Calculated properties

MACE-MPA-0 (machine-learned potential) predicts that orthorhombic Au₂CsO₄Rb [Amm2] has a bulk modulus of 34 GPa.

optB88-vdW+U predicts that hexagonal AuLuO₂ [P6₃/mmc] has a mean electron mass of 0.59 electron masses.

r2SCAN predicts that beta′-AgZn [Pm-3m] has an electron phonon coupling lambda of 0.40, a three lowest branches share of lambda of 72 %, a superconducting temperature of 0.15 K, a superconducting temperature anisotropic of 0.16 K, a superconducting temperature by McMillan's formula of 0.18 K and a superconducting temperature by Allen and Dynes formula of 0.18 K.

r2SCAN gives orthorhombic CuGdSe₃Sn [Cmcm] a band centre from the valence band top (filled shells, Sn 5s) of -5.96 eV, an electrons per atom (filled shells, Sn 5p) of 1.5, an electrons per atom (filled shells, Se 4p) of 4.7 and a band centre from the valence band top (filled shells, Se 4p) of -2.81 eV.

r2SCAN+rVV10 gives monoclinic AgRb₃Se₆U₂ [C2/m] an electrons per atom (filled shells, Rb 4p) of 6.0, a band centre from the Fermi level (filled shells, Rb 4p) of -11.74 eV, an electrons per atom (filled shells, Ag 4d) of 9.9, a band centre from the Fermi level (filled shells, Ag 4d) of -3.63 eV, an electrons per atom (filled shells, U 6d) of 2.4 and an electrons per atom (filled shells, U 5f) of 2.9.

r2SCAN+rVV10 predicts that monoclinic Pb₂Rb₂Te₃ [C2/c] has a calculated band gap of 0.87 eV.

r2SCAN predicts that Sc2Ni2Bi [P4/mbm] has an absorption of a small sphere in water (400 to 700 nm) of 14 μm²/μm³ and an absorption of a small sphere in water (700 to 1350 nm) of 3.8 μm²/μm³.

r2SCAN+DMFT at 600 K with a fixed double counting, paramagnetic gives rhombohedral C₃Ga₂V₅ [R3̄m] a paramagnet's gap by DMFT of 0.0 eV, a mass enhancement by DMFT of 1.21, an electronic heat capacity coefficient γ by DMFT, per formula unit of 14.0 mJ/(mol K²), a largest instantaneous local moment along one axis by DMFT of 1.78 μB and a paramagnet's largest lasting local moment along one axis by DMFT of 0.15 μB.

r2SCAN gives Ti₃Ir on a ZnO(101̄0) substrate an interface energy of -2.82 J/m².

r2SCAN+rVV10 with HSE06 band edges gives CsPbCl₃(100) covered by Mg₃NF₃(100) a valence offset (film less substrate) of -0.947 eV and a conduction offset (film less substrate) of 2.98 eV.

r2SCAN predicts that tetragonal PmCmV₂O₈ [I4̄m2] has a hole mass (in the ab plane) of 23 m_e and a hole mass (along c) of 5.1 m_e.

r2SCAN predicts that hexagonal As₃MgNi₆P [P6̄m2] has a states at the Fermi level per eV per atom of its element (Ni 3d) of 0.61, a states at the Fermi level per eV per atom of its element (As 4s) of 0.067, a states at the Fermi level per eV per atom of its element (As 4p) of 0.35 and a states at the Fermi level per eV per atom of its element (P 3p) of 0.43.

r2SCAN gives tetragonal F₈Fr₃Nb [I4̄2m] an electron mass (in the ab plane) of 12 m_e and an electron mass (along c) of 18 m_e.

r2SCAN+rVV10 predicts that orthorhombic ClOSc [Pmmn] has an energy above hull of 18 meV/atom, a cohesive energy of 6.12 eV/atom and a density of 2.90 g/cm³.

r2SCAN+U gives MgFeIrO6 [P-31c] a states at the Fermi level per eV per atom of its element (Fe 3d) of 0.065, a states at the Fermi level per eV per atom of its element (Ir 5d) of 0.77 and a states at the Fermi level per eV per atom of its element (O 2p) of 0.27.

r2SCAN gives monoclinic Al₂Ge₄La₃ [C2/m] a states at the Fermi level per eV per atom of its element (La 5d) of 0.58, a states at the Fermi level per eV per atom of its element (La 4f) of 0.12, a states at the Fermi level per eV per atom of its element (Al 3p) of 0.23, a states at the Fermi level per eV per atom of its element (Ge 4s) of 0.073 and a states at the Fermi level per eV per atom of its element (Ge 4p) of 0.21.

r2SCAN+U gives monoclinic MgO₈V₃ [P2₁/c] a magnetisation of 0.078 T.

rVV10 gives PtTe2 [I4/mmm] a density of states within about 0.2 eV of the Fermi level of 0.704 states/eV per atom.

r2SCAN gives orthorhombic Cu₃YZn₂ [Cmmm] a field gradient Vzz (Y) of 4.57 ×10²¹ V/m², a field gradient's asymmetry (Y) of 0.23, a field gradient Vzz (Zn) of 3.59 ×10²¹ V/m², a field gradient's asymmetry (Zn) of 0.36, a quadrupole coupling size (Zn) of 10.6 MHz and a highest NQR line (Zn) of 3.10 MHz.

PET-OMat-S (machine-learned potential) gives tetragonal C₂CaCoCr [I4̄m2] a bulk modulus of 103 GPa.

r2SCAN+rVV10 predicts that hexagonal Ag₂AlCd₃ [P6₃/mmc] has a bulk modulus of 83 GPa.

DD-r2SCANH predicts that monoclinic Al₂MgS₂Se₂ [C2] has a calculated smallest direct gap of 4.378 eV.

a dielectric-dependent hybrid+SOC predicts that the β-Al₀.₅In₀.₂₅Ga₁.₂₅O₃/β-Al₁.₅In₀.₂₅Ga₀.₂₅O₃ interface grown on β-AlGaO₃(010) has an electron barrier from the first layer into the second of 0.805 eV, a calculated first layer's gap of 5.25 eV and a calculated second layer's gap of 6.40 eV.

HSE06 gives cubic Sr2Si [Fm-3m] a calculated least direct gap of 0.77 eV.